BaPbSi2O6 (P21); r2SCAN; volume of the conventional unit cell (Z = 2): 318.6 Å³
Mo₂Ti₂HfN₅ (R3̄m, No. 166); HSE06; volume of the conventional unit cell (hexagonal axes, 30 atoms): 299.6 Å³